Calculations on Co2Ga (I4/mmm) with DFT-r2SCAN yield a Co 3d partial density of states at the Fermi level per eV per Co atom of 0.85, a Ga 4s partial density of states at the Fermi level per eV per Ga atom of 0.040 and a Ga 4p partial density of states at the Fermi level per eV per Ga atom of 0.19.